We ran PBE+D3(BJ) on Al and found that its unit cell volume (4 atoms) is 63.32 Å³.

When chalcopyrite CuGaTe2 is calculated with HSE, the unit cell volume (16 atoms) is 442.1 Å³.

When orthorhombic CsK3Cl4 (Cmmm) is calculated with HISS+SOC, the volume of the unit cell is 548.8 Å³, the number of formula units Z is 2 and the volume per atom is 34.30 Å³.

We ran HSE on tetragonal BPSe4 (I-4) and found that its volume of the conventional unit cell (Z = 2) is 277.3 Å³ and its volume per atom is 23.11 Å³.

We ran GGA-PBEsol on rhombohedral Mg2ScTaO6 (R3) and found that its unit cell volume (hexagonal axes, 30 atoms) is 328.3 Å³ and its volume per atom is 10.94 Å³.

We ran GGA-PBEsol on InN and found that its conventional cell volume is 61.65 Å³, its number of atoms in the cell is 4 and its volume per atom is 15.41 Å³.

When rhombohedral Sb (R-3m) is calculated with PBEsol+D3(BJ), the cell volume (hexagonal axes) is 168.9 Å³ and the number of atoms in the cell is 6.

We ran HSE on hexagonal BiTeF (P6_3mc) and found that its unit cell volume (Z = 2) is 172.9 Å³.

We ran PBE+D3 on hexagonal Hg3AsS4Cl (P6_3mc) and found that its unit cell volume (18 atoms) is 432.9 Å³ and its volume per atom is 24.05 Å³.

We ran MACE-MPA-0 (machine-learned potential) on tetragonal InLiS (P4/mmm) and found that its volume of the unit cell is 67.84 Å³ and its number of atoms in the cell is 3.

We ran MACE-MPA-0 (machine-learned potential) on FePt2Ni (C2/m) and found that its unit cell volume (Z = 2) is 110.2 Å³.

When tetragonal Sc4HfRu (P4/mmm) is calculated with TM, the volume of the unit cell (6 atoms) is 129.0 Å³.